Calculated properties

r²SCAN gives PdAgAuAl [P4mm] an absorption of a small sphere in water (400 to 700 nm) of 28 μm²/μm³ and an absorption of a small sphere in water (700 to 1350 nm) of 2.3 μm²/μm³.
r²SCAN gives tetragonal LaIrGa₆ [P4/mmm] an absorption of a small sphere in water (400 to 700 nm) of 14 μm²/μm³ and an absorption of a small sphere in water (700 to 1350 nm) of 5.8 μm²/μm³.
r²SCAN gives orthorhombic Y₃Ag₄Ge₄ [Immm] an absorption of a small sphere in water (400 to 700 nm) of 11 μm²/μm³ and an absorption of a small sphere in water (700 to 1350 nm) of 5.6 μm²/μm³.
r²SCAN gives tetragonal MoRh₄ [I4/m] an absorption of a small sphere in water (400 to 700 nm) of 6.4 μm²/μm³ and an absorption of a small sphere in water (700 to 1350 nm) of 1.9 μm²/μm³.